Calculated properties

## In6BiSb2Se3 (C2/m)
HSE06 results
unit cell volume (24 atoms): 643.7 Å³
volume per atom: 26.82 Å³

## AuRhIrLa2 (Pm)
r2SCAN results
cell volume V: 116.7 Å³
number of atoms in the cell: 5

## AgTlTeBr6 (P312)
r2SCAN+rVV10 results
conventional cell volume (Z = 1): 309.2 Å³
volume per atom: 34.36 Å³

## BiGaO4 (Cmmm)
MACE-MPA-0 (machine-learned potential) results
volume of the unit cell: 149.2 Å³
number of atoms in the cell: 12
volume per atom: 12.44 Å³